Calculated properties

At the r²SCAN level, RbTlI₂O₆ (Pm, monoclinic) (remark: without LO-TO splitting) shows a highest zone-center phonon of 796 cm-1.